Calculated properties

r2SCAN + spin-orbit coupling run on Ba3SrN2F2 [Cm] (remark: The undoped crystal's own electrons and holes change the coefficient by 10 μV/K or more up to 10¹⁸ per cm³ at 900 K, and the second set's often at heavier doping and lower temperature too. Those values hang on the gap, and on giving electrons and holes the same relaxation time. r2SCAN usually makes a gap too narrow. HSE06 gives these bands a gap of 2.14 eV; The holes are so heavy that they may hop rather than move in bands, which the calculation assumes) finished: undoped Seebeck coefficient (best conducting, 900 K) = -780 μV/K, undoped Seebeck coefficient (second, 900 K) = -802 μV/K, undoped Seebeck coefficient (third, 900 K) = -823 μV/K
HSE06 + spin-orbit coupling run on ZrPdSn [F-43m] finished: undoped Seebeck coefficient (300 K) = -337 μV/K, undoped Seebeck coefficient (600 K) = -179 μV/K, undoped Seebeck coefficient (900 K) = -123 μV/K
r2SCAN + spin-orbit coupling run on BiCa2Ba2PO [I4mm] (remark: The undoped crystal's own electrons and holes change the coefficient by 10 μV/K or more up to 10¹⁸ per cm³ at 300 K, up to 10¹⁹ at 600 K and up to 10¹⁹ at 900 K, and the second set's often at heavier doping and lower temperature too. Those values hang on the gap, and on giving electrons and holes the same relaxation time. r2SCAN usually makes a gap too narrow. HSE06 gives these bands a gap of 0.37 eV) finished: undoped Seebeck coefficient (600 K) = -9 μV/K, undoped Seebeck coefficient (900 K) = -7 μV/K
HSE06 + spin-orbit coupling run on CdHg2Te2Se [Cmc21] finished: undoped Seebeck coefficient (a, 300 K) = -346 μV/K, undoped Seebeck coefficient (a, 600 K) = -190 μV/K, undoped Seebeck coefficient (a, 900 K) = -143 μV/K, undoped Seebeck coefficient (b, 300 K) = -354 μV/K, undoped Seebeck coefficient (b, 600 K) = -189 μV/K, undoped Seebeck coefficient (b, 900 K) = -140 μV/K
r2SCAN + spin-orbit coupling run on In3Sc2YSe6 [C2/m] (remark: The undoped crystal's own electrons and holes change the coefficient by 10 μV/K or more up to 10¹⁸ per cm³ at 600 K and up to 10¹⁹ at 900 K, and the second set's often at heavier doping and lower temperature too. Those values hang on the gap, and on giving electrons and holes the same relaxation time. r2SCAN usually makes a gap too narrow) finished: undoped Seebeck coefficient (best conducting, 300 K) = 764 μV/K, undoped Seebeck coefficient (best conducting, 600 K) = 402 μV/K, undoped Seebeck coefficient (best conducting, 900 K) = 283 μV/K, undoped Seebeck coefficient (second, 300 K) = 102 μV/K, undoped Seebeck coefficient (second, 600 K) = 49 μV/K, undoped Seebeck coefficient (second, 900 K) = 44 μV/K
r2SCAN + spin-orbit coupling run on HgCu2SiSe2S2 [C2] (remark: The undoped crystal's own electrons and holes change the coefficient by 10 μV/K or more up to 10¹⁸ per cm³ at 600 K and up to 10¹⁹ at 900 K, and the second set's often at heavier doping and lower temperature too. Those values, of which some even have their sign reversed, hang on the gap, and on giving electrons and holes the same relaxation time. r2SCAN usually makes a gap too narrow. HSE06 gives these bands a gap of 1.19 eV) finished: undoped Seebeck coefficient (best conducting, 300 K) = -330 μV/K, undoped Seebeck coefficient (best conducting, 600 K) = -212 μV/K, undoped Seebeck coefficient (best conducting, 900 K) = -184 μV/K, undoped Seebeck coefficient (second, 300 K) = -537 μV/K, undoped Seebeck coefficient (second, 600 K) = -252 μV/K, undoped Seebeck coefficient (second, 900 K) = -176 μV/K
r2SCAN + spin-orbit coupling run on Sb2Se2S [R3m] (remark: The undoped crystal's own electrons and holes change the coefficient by 10 μV/K or more up to 10¹⁸ per cm³ at 600 K and up to 10¹⁹ at 900 K, and the second set's often at heavier doping and lower temperature too. Those values hang on the gap, and on giving electrons and holes the same relaxation time. r2SCAN usually makes a gap too narrow. HSE06 gives these bands a gap of 0.55 eV) finished: undoped Seebeck coefficient (a, 600 K) = -95 μV/K, undoped Seebeck coefficient (a, 900 K) = -61 μV/K, undoped Seebeck coefficient (c, 600 K) = 387 μV/K, undoped Seebeck coefficient (c, 900 K) = 347 μV/K
HSE06 + spin-orbit coupling run on AlCoMnTa [F-43m] finished: undoped Seebeck coefficient (900 K) = 383 μV/K
HSE06 + spin-orbit coupling run on PbS3 [P21/m] finished: undoped Seebeck coefficient (300 K) = -116 μV/K, undoped Seebeck coefficient (600 K) = -53 μV/K, undoped Seebeck coefficient (900 K) = -28 μV/K
r2SCAN + spin-orbit coupling run on InMgAgSe3 [Cm] (remark: The undoped crystal's own electrons and holes change the coefficient by 10 μV/K or more up to 10¹⁸ per cm³ at 600 K and up to 10¹⁹ at 900 K, and the second set's often at heavier doping and lower temperature too. Those values hang on the gap, and on giving electrons and holes the same relaxation time. r2SCAN usually makes a gap too narrow. HSE06 gives these bands a gap of 1.21 eV) finished: undoped Seebeck coefficient (600 K) = -365 μV/K, undoped Seebeck coefficient (900 K) = -243 μV/K
r2SCAN + spin-orbit coupling run on monoclinic Cu2SiS3 finished: undoped Seebeck coefficient (best conducting, 900 K) = -316 μV/K, undoped Seebeck coefficient (second, 900 K) = -426 μV/K, undoped Seebeck coefficient (third, 900 K) = -265 μV/K
HSE06 + spin-orbit coupling run on Ge3SeS2 [P21/m] finished: undoped Seebeck coefficient (best conducting, 600 K) = -370 μV/K, undoped Seebeck coefficient (best conducting, 900 K) = -269 μV/K, undoped Seebeck coefficient (second, 600 K) = -513 μV/K, undoped Seebeck coefficient (second, 900 K) = -317 μV/K, undoped Seebeck coefficient (third, 600 K) = -209 μV/K, undoped Seebeck coefficient (third, 900 K) = -181 μV/K
r2SCAN + spin-orbit coupling run on Ag2CuSbSe4 [I-42m] (remark: The undoped crystal's own electrons and holes change the coefficient by 10 μV/K or more up to 10²⁰ per cm³ at 300 K, up to 10²¹ at 600 K and up to 10²¹ at 900 K, and the second set's often at heavier doping and lower temperature too. Those values hang on the overlap, and on giving electrons and holes the same relaxation time. r2SCAN can close a real gap) finished: undoped Seebeck coefficient (300 K) = 13 μV/K, undoped Seebeck coefficient (600 K) = 16 μV/K, undoped Seebeck coefficient (900 K) = 12 μV/K
r2SCAN + spin-orbit coupling run on Au2O3 [Fdd2] (remark: The undoped crystal's own electrons and holes change the coefficient by 10 μV/K or more up to 10¹⁸ per cm³ at 900 K, and the second set's often at heavier doping and lower temperature too. Those values hang on the gap, and on giving electrons and holes the same relaxation time. r2SCAN usually makes a gap too narrow. HSE06 gives these bands a gap of 2.47 eV) finished: undoped Seebeck coefficient (900 K) = -471 μV/K
r2SCAN + spin-orbit coupling run on chalcopyrite InCuS2 [I-42d] (remark: The undoped crystal's own electrons and holes change the coefficient by 10 μV/K or more up to 10¹⁹ per cm³ at 600 K and up to 10²⁰ at 900 K, and the second set's often at heavier doping and lower temperature too. Those values, of which some even have their sign reversed, hang on the gap, and on giving electrons and holes the same relaxation time. r2SCAN usually makes a gap too narrow. HSE06 gives these bands a gap of 1.19 eV) finished: undoped Seebeck coefficient (a, 300 K) = -466 μV/K, undoped Seebeck coefficient (a, 600 K) = -214 μV/K, undoped Seebeck coefficient (a, 900 K) = -142 μV/K, undoped Seebeck coefficient (c, 300 K) = -445 μV/K, undoped Seebeck coefficient (c, 600 K) = -201 μV/K, undoped Seebeck coefficient (c, 900 K) = -127 μV/K
r2SCAN + spin-orbit coupling run on α-SnS [Pnma] (remark: The undoped crystal's own electrons and holes change the coefficient by 10 μV/K or more up to 10¹⁸ per cm³ at 600 K and up to 10¹⁹ at 900 K, and the second set's often at heavier doping and lower temperature too. Those values hang on the gap, and on giving electrons and holes the same relaxation time. r2SCAN usually makes a gap too narrow. HSE06 gives these bands a gap of 0.66 eV) finished: undoped Seebeck coefficient (a, 300 K) = -69 μV/K, undoped Seebeck coefficient (a, 600 K) = -34 μV/K, undoped Seebeck coefficient (a, 900 K) = -24 μV/K, undoped Seebeck coefficient (b, 300 K) = 300 μV/K, undoped Seebeck coefficient (b, 600 K) = 183 μV/K, undoped Seebeck coefficient (b, 900 K) = 138 μV/K
HSE06 + spin-orbit coupling run on ordered ZrTe0.5S1.5 [C2/m] finished: undoped Seebeck coefficient (best conducting, 300 K) = 593 μV/K, undoped Seebeck coefficient (best conducting, 600 K) = 317 μV/K, undoped Seebeck coefficient (best conducting, 900 K) = 214 μV/K, undoped Seebeck coefficient (second, 900 K) = -26 μV/K
r2SCAN + spin-orbit coupling run on wurtz-stannite CdCu2SiSe4 (remark: The undoped crystal's own electrons and holes change the coefficient by 10 μV/K or more up to 10¹⁸ per cm³ at 900 K, and the second set's often at heavier doping and lower temperature too. Those values hang on the gap, and on giving electrons and holes the same relaxation time. r2SCAN usually makes a gap too narrow. HSE06 gives these bands a gap of 1.53 eV) finished: undoped Seebeck coefficient (600 K) = -518 μV/K, undoped Seebeck coefficient (900 K) = -356 μV/K
HSE06 + spin-orbit coupling run on hexagonal CuS finished: undoped Seebeck coefficient (300 K) = 4 μV/K, undoped Seebeck coefficient (600 K) = 9 μV/K, undoped Seebeck coefficient (900 K) = 15 μV/K
r2SCAN + spin-orbit coupling run on BaSb2 [P21/m] (remark: The undoped crystal's own electrons and holes change the coefficient by 10 μV/K or more up to 10²⁰ per cm³ at 300 K, up to 10²⁰ at 600 K and up to 10²⁰ at 900 K, and the second set's often at heavier doping and lower temperature too. Those values, of which some even have their sign reversed, hang on the overlap, and on giving electrons and holes the same relaxation time. r2SCAN can close a real gap) finished: undoped Seebeck coefficient (third, 300 K) = -88 μV/K, undoped Seebeck coefficient (third, 600 K) = -101 μV/K, undoped Seebeck coefficient (third, 900 K) = -72 μV/K
r2SCAN + spin-orbit coupling run on RhTaGe [Pnma] (remark: The undoped crystal's own electrons and holes change the coefficient by 10 μV/K or more up to 10²¹ per cm³ at 300 K, up to 10²¹ at 600 K and up to 10²¹ at 900 K, and the second set's often at heavier doping and lower temperature too. Those values hang on the overlap, and on giving electrons and holes the same relaxation time. HSE06 gives these bands no gap) finished: undoped Seebeck coefficient (a, 300 K) = 26 μV/K, undoped Seebeck coefficient (a, 600 K) = 26 μV/K, undoped Seebeck coefficient (a, 900 K) = 21 μV/K, undoped Seebeck coefficient (b, 300 K) = 15 μV/K, undoped Seebeck coefficient (b, 600 K) = 4 μV/K, undoped Seebeck coefficient (b, 900 K) = -4 μV/K
HSE06 + spin-orbit coupling run on CdAg2SiSe3S [Cm] finished: undoped Seebeck coefficient (best conducting, 900 K) = -396 μV/K, undoped Seebeck coefficient (second, 900 K) = -654 μV/K, undoped Seebeck coefficient (third, 900 K) = -796 μV/K
HSE06 + spin-orbit coupling run on InMg2CuSe4 [Cm] finished: undoped Seebeck coefficient (600 K) = -584 μV/K, undoped Seebeck coefficient (900 K) = -398 μV/K
HSE06 + spin-orbit coupling run on BaP8 [P-1] finished: undoped Seebeck coefficient (900 K) = -81 μV/K
r2SCAN + spin-orbit coupling run on MgB2C2 [Pnnm] finished: undoped Seebeck coefficient (a, 900 K) = -258 μV/K, undoped Seebeck coefficient (b, 900 K) = -446 μV/K, undoped Seebeck coefficient (c, 900 K) = -46 μV/K
HSE06 + spin-orbit coupling run on Hg2MgTe3 [Cmc21] finished: undoped Seebeck coefficient (600 K) = -534 μV/K, undoped Seebeck coefficient (900 K) = -352 μV/K
HSE06 + spin-orbit coupling run on GeAs4Se7 [P-3m1] finished: undoped Seebeck coefficient (600 K) = -220 μV/K, undoped Seebeck coefficient (900 K) = -141 μV/K
HSE06 + spin-orbit coupling run on Bi2Ag2O2SeS [P4mm] finished: undoped Seebeck coefficient (600 K) = -306 μV/K, undoped Seebeck coefficient (900 K) = -241 μV/K
r2SCAN + spin-orbit coupling run on AuSbO3 [C2/m] (remark: The undoped crystal's own electrons and holes change the coefficient by 10 μV/K or more up to 10²⁰ per cm³ at 300 K, up to 10²⁰ at 600 K and up to 10²¹ at 900 K, and the second set's often at heavier doping and lower temperature too. Those values, of which some even have their sign reversed, hang on the overlap, and on giving electrons and holes the same relaxation time. r2SCAN can close a real gap. HSE06 gives these bands a gap of 0.44 eV) finished: undoped Seebeck coefficient (300 K) = -12 μV/K, undoped Seebeck coefficient (600 K) = -26 μV/K, undoped Seebeck coefficient (900 K) = -33 μV/K
r2SCAN + spin-orbit coupling run on WSe2 [P-6m2] (remark: The undoped crystal's own electrons and holes change the coefficient by 10 μV/K or more up to 10¹⁸ per cm³ at 900 K, and the second set's often at heavier doping and lower temperature too. Those values hang on the gap, and on giving electrons and holes the same relaxation time. r2SCAN usually makes a gap too narrow. HSE06 gives these bands a gap of 1.46 eV) finished: undoped Seebeck coefficient (600 K) = -190 μV/K, undoped Seebeck coefficient (900 K) = -116 μV/K
r2SCAN + spin-orbit coupling run on In2Se3 [Cc] (remark: The undoped crystal's own electrons and holes change the coefficient by 10 μV/K or more up to 10¹⁸ per cm³ at 900 K, and the second set's often at heavier doping and lower temperature too. Those values hang on the gap, and on giving electrons and holes the same relaxation time. r2SCAN usually makes a gap too narrow. HSE06 gives these bands a gap of 1.43 eV) finished: undoped Seebeck coefficient (best conducting, 600 K) = -344 μV/K, undoped Seebeck coefficient (best conducting, 900 K) = -281 μV/K, undoped Seebeck coefficient (second, 600 K) = -758 μV/K, undoped Seebeck coefficient (second, 900 K) = -521 μV/K, undoped Seebeck coefficient (third, 600 K) = -823 μV/K, undoped Seebeck coefficient (third, 900 K) = -561 μV/K
r2SCAN + spin-orbit coupling run on ordered In0.5Ga0.25Al0.25Te [C2] (remark: The undoped crystal's own electrons and holes change the coefficient by 10 μV/K or more up to 10¹⁹ per cm³ at 600 K and up to 10²⁰ at 900 K, and the second set's often at heavier doping and lower temperature too. Those values, of which some even have their sign reversed, hang on the gap, and on giving electrons and holes the same relaxation time. r2SCAN usually makes a gap too narrow. HSE06 gives these bands a gap of 0.70 eV) finished: undoped Seebeck coefficient (third, 300 K) = 165 μV/K, undoped Seebeck coefficient (third, 600 K) = 249 μV/K, undoped Seebeck coefficient (third, 900 K) = 246 μV/K